With r²SCAN, we obtain for La2NiIrO6 (P21/c, No. 14) a total spin moment of 3.0 μB per formula unit. With PBEsol, we obtain for L10 NiPt (P4/mmm, No. 123) a total spin moment of 0.95 μB per formula unit. With r²SCAN, we obtain for Y2BiTe (R-3m, No. 166) a total spin moment of 0.00 μB per formula unit. Calculations on Sc2Nb2AlC2Cl (P63/mmc, No. 194) with PBEsol yield a total spin moment of 0.00 μB per formula unit.